Simulation summary

Sn2SeS3 (Cm) / r2SCAN+rVV10 and r2SCAN (remark: signs depend on the cell's orientation) / e31: -0.01 C m⁻² / e32: 0.06 C m⁻² / e33: -0.08 C m⁻² / e35: 0.01 C m⁻²
BaMn2O(PO4)2 (C2) / r2SCAN+U and HSE06 (remark: signs depend on the cell's orientation) / e14: -0.03 C m⁻² / e16: 0.02 C m⁻² / e21: -0.11 C m⁻² / e22: 0.21 C m⁻² / e23: -0.36 C m⁻² / e25: 0.06 C m⁻²